| compound | symmetry | functional | result |
|---|---|---|---|
| CaPd₃As₂ | No. 12 | DFT (r2SCAN) | energy above the convex hull 0.0 meV atom⁻¹; E_coh 4.13 eV per atom; density of states at the Fermi level 0.40 per eV per atom; bare Sommerfeld coefficient 5.64 mJ/(mol K²); mass per unit volume 7.83 g/cm^3 |
| SrMoSbO6 | P-31c | r2SCAN+U | CV at 50 K 33.3 J/(mol K); CV at 100 K 75.6 J/(mol K); CV at 200 K 135.0 J/(mol K); CV at 298 K 170.1 J/(mol K); CV at 600 K 207.9 J/(mol K); CV at 1000 K 217.8 J/(mol K) |
| Y₂Ni₃Ga | No. 194 | DFT (r2SCAN) | energy above the convex hull 34 meV atom⁻¹; E_coh 4.66 eV per atom; density of states at the Fermi level 0.69 per eV per atom; bare Sommerfeld coefficient 9.78 mJ/(mol K²); mass per unit volume 7.33 g/cm^3 |
| LiThSnP₃ | No. 164 | r2SCAN+rVV10, harmonic | first phonon band gap edge ratio from r2SCAN (upper/lower, 1 when there is no gap) 1.13; zero-point energy (r2SCAN) 39.9 meV atom⁻¹; phonon entropy at 298 K calculated with r2SCAN 177.0 J/(mol K) |
| CaCuF6 | C2/m | PBEsol+DMFT | Sommerfeld coefficient γ 20.736 mJ/(mol K²) |
| YSbTe | No. 139 | r2SCAN+rVV10 | E_coh 4.50 eV per atom; density of states at the Fermi level 0.13 per eV per atom; bare Sommerfeld coefficient 0.96 mJ/(mol K²); mass per unit volume 6.67 g/cm^3; ΔHf (incl. SOC) -1.283 eV per atom |
| Pa2O4F | R-3m | DFT (r2SCAN) | energy above the convex hull 0.0 meV atom⁻¹; E_coh 7.48 eV per atom; density of states at the Fermi level 0.39 per eV per atom; bare Sommerfeld coefficient 6.44 mJ/(mol K²); mass per unit volume 9.18 g/cm^3; ΔHf (incl. SOC) -3.930 eV per atom |
| ScRh₃Ga₂ | No. 164 | DFT (r2SCAN) | energy above the convex hull 3 meV atom⁻¹; E_coh 5.28 eV per atom; density of states at the Fermi level 0.24 per eV per atom; bare Sommerfeld coefficient 3.42 mJ/(mol K²); mass per unit volume 9.50 g/cm^3 |